r²SCAN predicts that TiAl3-type VPd3 has a vibrational free energy F_vib at T = 50 K of 28 meV/atom, a vibrational free energy F_vib at T = 100 K of 24 meV/atom, a vibrational free energy F_vib at T = 298 K of -27 meV/atom, a vibrational free energy F_vib at T = 600 K of -166 meV/atom and a vibrational free energy F_vib at T = 1000 K of -409 meV/atom.
GGA-PBEsol gives Ag2ZnSiO4 [I-42m] (remark: doubtful) an average high-frequency dielectric constant of 5.084 and a directionally averaged long-wavelength refractive index of 2.255.
GAM gives a neutral vacant Zn site in TiNiZnIn [F-43m] (32-atom cell) a density of states within about 0.4 eV of the Fermi energy of 0.581 states/eV per atom.
r²SCAN+rVV10 gives Cs3B3Se10 [P-1] a density of states effective mass for electrons of 3.5 m_0, a N_c at 300 K of 1.7e+20 per cm³, an energy offset of the second conduction band from the first of 0.01 eV, a m_h* of 2.4 m_0, a valence band DOS mass of 2.7 m_0 and a N_V (300 K) of 1.1e+20 per cm³.